DFT results

We ran r2SCAN+rVV10 on BaGeS2 (space group P2_1/c) and found that its unit cell volume (16 atoms) is 428.5 Å³.

When LiPt2Be (space group Fm-3m) is calculated with r²SCAN, the unit cell volume is 185.9 Å³ and the number of formula units Z is 4.

When Mg3ZnO4 (space group P4/mmm) is calculated with LDA, the unit cell volume (8 atoms) is 74.51 Å³.

When Pt2Bi3 (space group P63/mmc) is calculated with PBEsol, the unit cell volume is 244.7 Å³, the number of formula units Z is 2 and the volume per atom is 24.47 Å³.

When ZrTa2MoSi2 (space group Fmm2) is calculated with PBEsol, the unit cell volume (24 atoms) is 386.8 Å³.

When hcp In is calculated with r²SCAN, the unit cell volume (2 atoms) is 53.20 Å³ and the volume per atom is 26.60 Å³.

We ran r²SCAN on Sn2HfZrO6 (space group P4mm) and found that its unit cell volume is 142.4 Å³, its number of formula units Z is 1 and its volume per atom is 14.24 Å³.

We ran HSE06 on TiTe3O8 (space group Ia-3) and found that its unit cell volume (Z = 8) is 1376 Å³.